First-principles data

the hafnium zirconium carbide Hf3ZrC4 (Pm-3m, #221) was studied in r²SCAN, where its magnetic moment equals 0.00 μB/formula unit.